DFT results

Crystal & Symmetry & Functional & 1/ε_∞ − 1/ε_0 entering the cooling rate \\
\hline
Zn2InAsSe2 & No. 156 & r²SCAN+rVV10 & 0.0360 \\